Simulation summary

| Crystal | Space group | Case | Method | Remark | Result | measured |
|---|---|---|---|---|---|---|
| CaMg₃O₄ | No. 65 | - | DFT (r2SCAN) | - | highest polar LO phonon frequency 682 1/cm | - |
| alpha-Al₄SiC₄ | - | biaxially strained by -1.5% in the (0001) plane | PET-OMAD-S (machine-learned potential) | - | strain-induced change in total energy 7.393 meV per atom; average of the two in-plane principal stresses (tension taken as positive) -7.269 GPa | - |
| LaIr | No. 166 | - | hybrid DFT (HSE06) | doubtful | ⟨v_F⟩ 2.967 10⁵ m/s | - |
| MgPd₁₂Al₃ | No. 123 | - | DFT (r2SCAN) | - | mean Bader basin volume V_Bader of Mg 5.4 Å³; mean Bader basin volume V_Bader of Pd 17.3 Å³; mean Bader basin volume V_Bader of Al 7.2 Å³ | - |
| NbCoRh₂ | No. 123 | - | DFT (r2SCAN) | - | maximum spin moment within an atomic sphere 1.65 μB | - |
| MgSe₂O₇ | No. 2 | - | r²SCAN + SOC | - | energy separation of the spin-split valence bands 0.00 meV; valence-band spin-splitting strength α_v 0.00 eV Å; spin splitting Δ_CB 0.00 meV; spin-splitting parameter α of the conduction band 0.00 eV Å | - |
| HfSnTe₄ | No. 82 | - | PET-OMAD-S (machine-learned potential) | - | ΔH_f -0.19 eV atom⁻¹ | - |
| LaRh₂Ga | No. 59 | - | DFT (r2SCAN) | - | bulk modulus B_0 98 GPa | - |
| LaSb | No. 194 | - | RPA@r²SCAN | - | energy difference ΔE with respect to the Pm3̄m phase -47.33 meV per atom | - |
| CoB | No. 141 | - | TM | doubtful: it includes the strain energy of another functional's geometry | ΔH_f -0.42 eV atom⁻¹ | - |
| rock-salt TiN | No. 225 | - | DFT (r2SCAN) | - | orientation-averaged linear expansion coefficient α(300 K) 7.0 ppm/°C; average linear thermal expansion coefficient between 300 and 1000 K 8.6 ppm/°C; mean linear CTE at 300 K (full QHA) 7.2 ppm/°C; thermal expansivity due to electrons 0.1 ppm/°C; Gruneisen constant at 300 K 1.85; isochoric temperature derivative of pressure at 300 K 6.0 MPa/K | linear thermal expansion coefficient 9.4 10⁻⁶/K (mean coefficient) |
| CsTlLi₂Sn₂S₄ | No. 8 | - | DFT-PBEsol | - | minimum optical phonon frequency ω_min at the Γ point (imaginary modes negative) 18.09 1/cm | - |
| GaAl₃N₄ | No. 215 | Mg atom occupying a Ga lattice site, defect formation energy minimized over growth conditions | r²SCAN with HSE06 band edges | further charges may be stable | defect formation energy at mid-gap 0.97 eV | - |
| ScNi₄Cu | No. 216 | - | DFT (r2SCAN) | - | ΔH_f -0.28 eV atom⁻¹ | - |
| LaCoSn6 | P4/mmm | - | r²SCAN+rVV10 | - | volume 25.9 Å³/atom | - |
| Immm Na2PtO2(011) on Fd-3m Si(110), fit 2 | - | - | r²SCAN+rVV10 with HSE06 band edges | - | hole barrier from Na₂PtO₂ into Si -1.05 eV; electron barrier from Si into Na₂PtO₂ 1.02 eV | - |
| Ca2PdPtAu2Al4 | Amm2 | - | mTASK | - | density of electronic states g(E) within roughly 0.2 eV on either side of the Fermi level 0.415 states/eV per atom | - |
| Rb₄HCl₂Br | No. 10 | [100] axis strained uniaxially by -0.5% | PET-OMAD-S (machine-learned potential) | - | volume 34.8 Å³/atom | - |
| Ba₅Ca | No. 12 | - | DFT (r2SCAN) | - | magnetisation μ_0M 0.003 T; DOS spin polarization at E_F 26 % | - |
| CsB₄O₆ | No. 55 | - | DFT (r2SCAN) | - | volume 15.3 Å³/atom | - |
| DyCrB₄ | No. 55 | - | DFT (r2SCAN) | - | bulk modulus B_0 207 GPa | - |
| FrMnP | No. 129 | - | r²SCAN+rVV10 | - | m_h (∥ ab) 0.54 m₀ | - |
| MgCdO₂ | No. 166 | - | DFT (r2SCAN) | - | modulus of rigidity (G) 77 GPa; modulus of elasticity 198 GPa | - |
| Fe₂Pd₈Bi | No. 12 | - | DFT (r2SCAN) | - | DOS(E_F) 0.53 per eV per atom | - |